Computed values

Crystal	Space group	Case	Theory	Remark	Result
anti-Ruddlesden-Popper Ca4OSb2	I4/mmm	electrons	HSE06 + SOC	-	maximum PF/τ at 300 K 2.7 ×10¹⁰ W/(m K² s); maximum PF/τ at 600 K 10 ×10¹⁰ W/(m K² s); maximum PF/τ at 900 K 23 ×10¹⁰ W/(m K² s)
bilayer ZrNbS4	-	-	r2SCAN+rVV10	this method failed a lab check: work of separation	ideal work of separation 0.322 J m-2
AsBa2	I4/mmm	-	r2SCAN+rVV10	-	theoretical density 5.23 g/cm³
Ir3Mn2Ru	P4/mmm	(103)-oriented surface	PET-MAD, on structures that it relaxed and DFT didn't	on (103), with the saddle 0.18 eV below the gas	dissociative adsorption barrier of gas-phase N2 (MLIP, on MLIP-relaxed structures) 0.00 eV
Y3Au3Sb4	I-43d	interstitial Sb	HSE06	further charges may be stable	(+1/0) charge transition level above the VBM 0.97 eV; (+1/0) charge transition level below the CBM 0.00 eV
NiPtRhTi	Pmmm	-	r2SCAN	-	magnitude of the spin contribution to the nickel magnetic moment in the presence of SOC 0.58 Bohr magnetons; magnitude of the spin contribution to the rhodium magnetic moment in the presence of SOC 0.24 Bohr magnetons; total ms (with SOC) 0.68 μB per formula unit
O9V2Zn4	P2_1	vanadium vacancy, site 2a at 0.14 0.17 0.0	HSE06	further charges may be stable	(-3/-5) charge transition level above the VBM 2.63 eV; (-3/-5) charge transition level below the CBM 1.36 eV
P2PdS6	C2	sheet, 2 layers	HSE06+D3	-	cleavage energy 0.23 J m-2